Calculated properties

* YLu3O6 (space group R3): hybrid DFT (HSE06) theoretical E_g^dir 5.97 eV
* AlAgTe2 (space group I-42d), Si-on-Al substitution, at the allowed chemical potentials that minimize its formation energy: r²SCAN+rVV10 with HSE06 band edges (remark: further charges may be stable) charge-state +1 formation energy (E_F at the VB maximum) -0.19 eV, charge-state 0 formation energy (E_F at the VB maximum) 1.19 eV, charge-state -1 formation energy (E_F at the VB maximum) 2.51 eV, charge-state -2 formation energy (E_F at the VB maximum) 5.12 eV, charge-state -3 formation energy (E_F at the VB maximum) 7.62 eV
* Co3Ta4 (space group P6/mmm): DFT (r2SCAN) size of the spin moment per cobalt atom with spin-orbit interaction included 1.20 Bohr magnetons
* amorphous Hf0.93Al0.07O1.174N0.527: r²SCAN+rVV10 (remark: a learned potential made the glass) κ_min (Cahill-Pohl, 300 K) 0.94 W/(m·K), Cahill–Pohl κ_min in the high-temperature limit 1.0 W/(m·K), longitudinal acoustic velocity 4.91 km/s, transverse sound velocity 2.58 km/s
* Sc5BS4 (space group I4/m): DFT (r2SCAN) modulus of rigidity (G) 74 GPa, Young's modulus (Y) 179 GPa
* TiGa4O8 (space group C2/m), (20-1) face: the study of adsorption in HSE06+D4 (starting from r²SCAN's structures) H adsorption energy (HSE06+D4) -0.20 eV
* amorphous Ge36Sb34Te30 (at.%): r²SCAN with HSE06's shift (remark: a learned potential made the glass) real part of the refractive index at 1550 nm 5.350
* rock salt BiLu (space group Fm-3m): r²SCAN+rVV10 lightness (L*) 72, colour parameter a* 0.00, colour coordinate b* 1, C* value in CIELAB color space 1
* monoclinic BiBaO3 (space group C2/m), (001) biaxial strain, ε = -1.5%: DFT (r2SCAN) E_strained − E_unstrained 4.500 meV per atom, half-trace of the in-plane stress tensor (compression negative) -2.732 GPa
* SrH2BrF8 (space group P-1): DFT (r2SCAN) electron DOS effective mass 19 mₑ, conduction-band effective DOS at 300 K 2.2e+21 per cm³, CB1–CB2 separation within the CBM spin channel 3.46 eV, DOS effective mass m*_DOS (holes) 23 mₑ, hole effective density of states (Nv) at 300 K 2.7e+21 per cm³, splitting between the top valence band and the next same-spin band 0.58 eV
* Ni5B3 (space group I4/mcm), (103) face, spin-restricted: DFT (r2SCAN) surface formation energy 2.29 J/m²
* Au3Y2La (space group P4/mmm): DFT (r2SCAN) bulk modulus 86 GPa
* InGdBa2Se5 (space group Cmc21): r²SCAN+rVV10 absolute value of the nuclear quadrupole coupling constant of indium 184 MHz, highest nuclear quadrupole resonance frequency of indium 28.7 MHz
* GaFeU (space group P-62m): DFT (r2SCAN) Re ε_r at 633 nm wavelength -1.4, ε″(633 nm) 26
* HfCu3 (space group Pm-3m): DFT-PBEsol bulk modulus 142 GPa
* purple plague (Al2Au), (111) biaxial strain, ε = +2%: hybrid DFT (HSE06) N(E) within ~0.2 eV of E_F 0.263 states/eV per atom, average electron speed at the Fermi level 12.40 10⁵ m/s
* β-Ga2O3, defect pair of a Be-on-Ga substitution and a Be-on-Ga substitution: DFT (r2SCAN) (remark: the host may rearrange around Be_Ga–Be_Ga(+1)) donor level (+/0) above E_v -0.02 eV
* C6H3FeN2O5 (space group C2/c): r²SCAN+rVV10 shifted to the HSE06 gap static index of refraction (electronic only) 1.86, high-frequency dielectric constant 3.48, index of refraction n for 589 nm light 1.96, optical anisotropy Δn in the long-wavelength limit 0.280, birefringence (λ = 589 nm) 0.283, absorption threshold for vertical transitions at α = 1 μm⁻¹ 2.19 eV
* Fe3Ni2 (space group P-3m1): PBEsol+DMFT largest long-lived d-shell local moment in the paramagnetic state 2.453 Bohr magnetons, instantaneous d-shell moment (maximum over sites) 2.713 Bohr magnetons
* Ag2PbNpI8 (space group P-1): r²SCAN+U mean Ag Bader volume 25.0 Å³, mean Pb Bader volume 27.6 Å³, mean Np Bader volume 21.6 Å³, mean I Bader volume 49.9 Å³
* HgSb2F12 (space group P-1): r²SCAN+rVV10 mercury 5d occupation number per atom 9.9, occupied Hg 5d band center relative to the valence band maximum -2.99 eV, antimony 5s occupation number per atom 0.6, occupied Sb 5s band center relative to the valence band maximum -7.06 eV, antimony 5p occupation number per atom 0.8, occupied Sb 5p band center relative to the valence band maximum -3.62 eV
* WVSi4C6 (space group P3m1): SevenNet-0 (machine-learned potential) Hill shear modulus 71.15 GPa, Young's modulus E in the Hill approximation 191.8 GPa, elastic stiffness c11 290.9 GPa, elastic stiffness c12 138.3 GPa, elastic stiffness c13 166.7 GPa, elastic stiffness c33 398.2 GPa
* ordered Y2Se2.5S0.5 (space group C2/m): r²SCAN+rVV10 electron DOS effective mass 1.1 mₑ, conduction-band effective DOS at 300 K 3e+19 per cm³, gap to the next-higher conduction band 2.06 eV, hole effective mass m_p* 0.70 mₑ, DOS effective mass m*_DOS (holes) 0.70 mₑ, hole effective density of states (Nv) at 300 K 1.5e+19 per cm³
* Na2Cl3F6 (space group C2/c): DFT (r2SCAN) average QTAIM charge of Na 0.92 e, average QTAIM charge of Cl 0.53 e, average QTAIM charge of F -0.57 e